Computed values

Calculations on Ba2InBi3 (space group Pnma, no. 62) with r2SCAN+rVV10 yield an energy above the ground-state hull of 20 meV per atom, a crystal binding energy relative to isolated atoms of 3.26 eV/atom, a total density of states (TDOS) at EF of 0.27 per eV per atom, a bare electronic specific heat coefficient γ of 3.78 mJ/(mol K²), a density ρ of 7.63 g/cc and an E_form (SOC) of -0.805 eV/atom.
With r2SCAN, we obtain for BiPt3O8 (space group P63mc, no. 186) an energy above the ground-state hull of 83 meV per atom, a crystal binding energy relative to isolated atoms of 4.20 eV/atom, a total density of states (TDOS) at EF of 0.19 per eV per atom, a bare electronic specific heat coefficient γ of 5.4 mJ/(mol K²), a density ρ of 9.43 g/cc and an E_form (SOC) of -0.683 eV/atom.
Calculations on IrPd4Pt15 (space group P4/mmm, no. 123) with r2SCAN yield an energy above the ground-state hull of 16 meV per atom, a crystal binding energy relative to isolated atoms of 5.44 eV/atom, a total density of states (TDOS) at EF of 1.64 per eV per atom, a bare electronic specific heat coefficient γ of 77.4 mJ/(mol K²), a density ρ of 19.44 g/cc and an E_form (SOC) of -0.013 eV/atom.
Calculations on Th4BTe2Se (space group P2/m, no. 10) with r2SCAN+rVV10 yield an energy above the ground-state hull of 0.0 meV per atom, a crystal binding energy relative to isolated atoms of 6.14 eV/atom, a total density of states (TDOS) at EF of 0.61 per eV per atom, a bare electronic specific heat coefficient γ of 11.60 mJ/(mol K²), a density ρ of 9.48 g/cc and an E_form (SOC) of -1.203 eV/atom.
With r2SCAN, we obtain for CaNi2Zn3 (space group P6/mmm) an energy above the ground-state hull of 19 meV per atom, a crystal binding energy relative to isolated atoms of 2.93 eV/atom, a total density of states (TDOS) at EF of 0.46 per eV per atom, a bare electronic specific heat coefficient γ of 6.54 mJ/(mol K²) and a density ρ of 6.36 g/cc.
With r2SCAN, we obtain for La2Au6Zn (space group P-3m1, no. 164) an energy above the ground-state hull of 56 meV per atom, a crystal binding energy relative to isolated atoms of 3.99 eV/atom, a total density of states (TDOS) at EF of 0.42 per eV per atom, a bare electronic specific heat coefficient γ of 8.91 mJ/(mol K²), a density ρ of 13 g/cc and an E_form (SOC) of -0.669 eV/atom.
With r2SCAN+rVV10, we obtain for Bi2SbSe3 (space group P-3m1, no. 164) an energy above the ground-state hull of 5 meV per atom, a crystal binding energy relative to isolated atoms of 3.03 eV/atom, a total density of states (TDOS) at EF of 0.04 per eV per atom, a bare electronic specific heat coefficient γ of 0.60 mJ/(mol K²), a density ρ of 7.27 g/cc and an E_form (SOC) of -0.282 eV/atom.
With r2SCAN, we obtain for Rb3LiTl2F9 (space group P-3m1) an energy above the ground-state hull of 68 meV per atom, a crystal binding energy relative to isolated atoms of 3.60 eV/atom, a total density of states (TDOS) at EF of 0.11 per eV per atom, a bare electronic specific heat coefficient γ of 3.8 mJ/(mol K²), a density ρ of 5.56 g/cc and an E_form (SOC) of -2.521 eV/atom.
Calculations on La3Zn4Ge4 (space group Immm, no. 71) with r2SCAN yield an energy above the ground-state hull of 0.0 meV per atom, a crystal binding energy relative to isolated atoms of 3.71 eV/atom, a total density of states (TDOS) at EF of 0.33 per eV per atom, a bare electronic specific heat coefficient γ of 8.6 mJ/(mol K²) and a density ρ of 6.85 g/cc.
Calculations on ScRhIrZn (space group F-43m, no. 216) with r2SCAN yield an energy above the ground-state hull of 47 meV per atom, a crystal binding energy relative to isolated atoms of 5.26 eV/atom, a total density of states (TDOS) at EF of 0.45 per eV per atom, a bare electronic specific heat coefficient γ of 4.20 mJ/(mol K²), a density ρ of 11.28 g/cc and an E_form (SOC) of -0.728 eV/atom.
With r2SCAN, we obtain for CaRh6Ge4 (space group P-6m2, no. 187) an energy above the ground-state hull of 0.0 meV per atom, a crystal binding energy relative to isolated atoms of 5.27 eV/atom, a total density of states (TDOS) at EF of 0.39 per eV per atom, a bare electronic specific heat coefficient γ of 10.0 mJ/(mol K²) and a density ρ of 9.29 g/cc.
With r2SCAN, we obtain for Sr3Al3Ge2 (space group Cmcm, no. 63) an energy above the ground-state hull of 59 meV per atom, a crystal binding energy relative to isolated atoms of 3.47 eV/atom, a total density of states (TDOS) at EF of 0.33 per eV per atom, a bare electronic specific heat coefficient γ of 6.16 mJ/(mol K²) and a density ρ of 3.72 g/cc.
With r2SCAN, we obtain for La2CoSn4 (space group Amm2, no. 38) an energy above the ground-state hull of 6 meV per atom, a crystal binding energy relative to isolated atoms of 4.28 eV/atom, a total density of states (TDOS) at EF of 0.40 per eV per atom, a bare electronic specific heat coefficient γ of 6.65 mJ/(mol K²), a density ρ of 7.25 g/cc and an E_form (SOC) of -0.619 eV/atom.
With r2SCAN+rVV10, we obtain for AgBiSn2Te4 (space group P2/m, no. 10) an energy above the ground-state hull of 38 meV per atom, a crystal binding energy relative to isolated atoms of 3.04 eV/atom, a total density of states (TDOS) at EF of 0.12 per eV per atom, a bare electronic specific heat coefficient γ of 2.16 mJ/(mol K²), a density ρ of 7.30 g/cc and an E_form (SOC) of -0.188 eV/atom.
With r2SCAN, we obtain for PdPt14Ge (space group Cmmm) an energy above the ground-state hull of 31 meV per atom, a crystal binding energy relative to isolated atoms of 5.53 eV/atom, a total density of states (TDOS) at EF of 1.01 per eV per atom, a bare electronic specific heat coefficient γ of 37.9 mJ/(mol K²), a density ρ of 19.59 g/cc and an E_form (SOC) of -0.047 eV/atom.
Calculations on Cu8AlSi2 (space group Immm) with r2SCAN yield an energy above the ground-state hull of 41 meV per atom, a crystal binding energy relative to isolated atoms of 4.09 eV/atom, a total density of states (TDOS) at EF of 0.24 per eV per atom, a bare electronic specific heat coefficient γ of 6.3 mJ/(mol K²) and a density ρ of 7.28 g/cc.
Calculations on Pd8In2Bi (space group C2/m, no. 12) with r2SCAN yield an energy above the ground-state hull of 52 meV per atom, a crystal binding energy relative to isolated atoms of 4.02 eV/atom, a total density of states (TDOS) at EF of 0.47 per eV per atom, a bare electronic specific heat coefficient γ of 12.2 mJ/(mol K²), a density ρ of 11.67 g/cc and an E_form (SOC) of -0.369 eV/atom.
Calculations on K2AgCu2Cl6 (space group C2/m, no. 12) with r2SCAN+U+rVV10 yield an energy above the ground-state hull of 58 meV per atom, a total density of states (TDOS) at EF of 0.24 per eV per atom, a bare electronic specific heat coefficient γ of 6.2 mJ/(mol K²) and a density ρ of 3.20 g/cc.
Calculations on Ni3(O2)4 (space group R-3) with r2SCAN+U yield an energy above the ground-state hull of 92 meV per atom, a total density of states (TDOS) at EF of 0.32 per eV per atom, a bare electronic specific heat coefficient γ of 8.4 mJ/(mol K²) and a density ρ of 4.88 g/cc.
With r2SCAN, we obtain for CsLiAm2O4 (space group Cmcm, no. 63) an energy above the ground-state hull of 0.0 meV per atom, a crystal binding energy relative to isolated atoms of 4.91 eV/atom, a total density of states (TDOS) at EF of 0.24 per eV per atom, a bare electronic specific heat coefficient γ of 4.48 mJ/(mol K²), a density ρ of 8.74 g/cc and an E_form (SOC) of -2.679 eV/atom.
Calculations on Nb3Mn2Ga3 (space group Immm) with r2SCAN yield an energy above the ground-state hull of 120 meV per atom, a crystal binding energy relative to isolated atoms of 4.52 eV/atom, a total density of states (TDOS) at EF of 0.51 per eV per atom, a bare electronic specific heat coefficient γ of 9.68 mJ/(mol K²) and a density ρ of 7.86 g/cc.
Calculations on LiLa2Pt4Si3 (space group P-4m2) with r2SCAN yield an energy above the ground-state hull of 0.0 meV per atom, a crystal binding energy relative to isolated atoms of 5.76 eV/atom, a total density of states (TDOS) at EF of 0.43 per eV per atom, a bare electronic specific heat coefficient γ of 10.2 mJ/(mol K²), a density ρ of 10.47 g/cc and an E_form (SOC) of -1.132 eV/atom.
Calculations on BaPdPt2In4 (space group R-3m, no. 166) with r2SCAN yield an energy above the ground-state hull of 75 meV per atom, a crystal binding energy relative to isolated atoms of 4.03 eV/atom, a total density of states (TDOS) at EF of 0.32 per eV per atom, a bare electronic specific heat coefficient γ of 6.16 mJ/(mol K²), a density ρ of 9.70 g/cc and an E_form (SOC) of -0.625 eV/atom.
Calculations on La3W2N6 (space group I4/mmm) with r2SCAN yield an energy above the ground-state hull of 40 meV per atom, a crystal binding energy relative to isolated atoms of 6.44 eV/atom, a total density of states (TDOS) at EF of 0.36 per eV per atom, a bare electronic specific heat coefficient γ of 9.2 mJ/(mol K²), a density ρ of 8.99 g/cc and an E_form (SOC) of -1.299 eV/atom.